Simulation summary

According to r²SCAN, RhB (space group Pnma, orthorhombic) has a distance between nearest boron atoms of 1.96 Å and a distance between the nearest rhodium and boron atoms of 2.21 Å.
According to r2SCAN+rVV10, GeS2 (space group P4_2/nmc, tetragonal) has a ∂E_g/∂p of 42.7 meV/GPa, a calculated derivative of the band gap with respect to ln V of -1.09 eV, a calculated logarithmic volume derivative of the minimum direct bandgap of 0.08 eV and an inverse volume compressibility of 25.6 GPa. Measurements on GeS2 (amorphous) find a bulk modulus of 13.5 GPa.
At the r²SCAN level, Dy(SeO3)Cl (space group Pnma) (at 300 K) shows a κ_lat of 2.2 W/(m·K), a lattice thermal conductivity without isotope scattering of 2.2 W/(m·K), a κ_L at 100 nm grain size of 1.7 W/(m·K), a lattice contribution to the thermal diffusivity of 1.2 mm²/s, a constant-volume volumetric heat capacity ρc_v of 1.81 MJ/(m³ K) and an anharmonic phonon linewidth as a percentage of phonon frequency (weighted by heat capacity) of 2.9.
According to r2SCAN+U, MgZnMnO4 (space group Imma, orthorhombic) has a distance between the nearest manganese and oxygen atoms of 1.88 Å, a distance between the nearest zinc and oxygen atoms of 1.91 Å and a distance between the nearest magnesium and oxygen atoms of 2.01 Å.
According to r2SCAN+U shifted to the HSE06 gap, Mg2MnTaO6 (space group P2_1/m, monoclinic) has a calculated blueshift of the absorption onset from the bandgap of 0.47 eV, a direct-transition absorption onset at α = 10 × 10⁴ cm⁻¹ of 3.85 eV, an optical absorption coefficient for vertical transitions at a wavelength of 589 nm of 0.00 per μm and an ideal solar cell efficiency η (thickness L = 0.5 μm, direct absorption) of 5.7 %.
According to r²SCAN, Ba3Sc2IrO9 (space group Immm, orthorhombic) has a highest magnetic moment on any atom of 1.10 Bohr magnetons, a magnetic polarization J of 0.00 T and an E(lowest non-FM order) − E(FM) of -38 meV per magnetic atom.
At the r²SCAN level, PdAu3Sn4 (space group P2/c) shows a DOS at E_F with SOC of 0.40 per eV per atom.
According to r2SCAN+rVV10 with HSE06 band edges, Au(111) on LiGaO2(010) (β-NaFeO2 structure) has a barrier height Φ_Bn of 2.28 eV.
According to r2SCAN+U, Cs2NpF7 (space group C2/c, monoclinic) has a magnetic polarization J of 0.13 T.
At the r²SCAN level, TaNbNiPt (space group P4mm, tetragonal) shows a volume per atom of 15.6 Å^3/atom.
According to r2SCAN+U, Ag2NiFeF7 (space group Imma) has a nickel site moment of -1.73 Bohr magnetons and an iron site moment of 4.06 Bohr magnetons.
At the r2SCAN+rVV10 level, NiSi2Sb (space group R-3m, rhombohedral) shows a volume per atom of 18.1 Å^3/atom.